Crystal  Space group  Method  Remark  Magnetic moment per formula unit [μB]
V3S5Se  P3m1  HSE06+D3(BJ)  another spin order may be lower  2.99
tetragonal La₄Sn₂Sb  I4̄2d, No. 122  r2SCAN  the magnetic order is undecided  0.71
orthorhombic La₂Hg₃Sn₃  Pmmm, No. 47  r2SCAN+rVV10  -  0.00
orthorhombic Li₂C₂  Immm, No. 71  r2SCAN+rVV10  -  0.00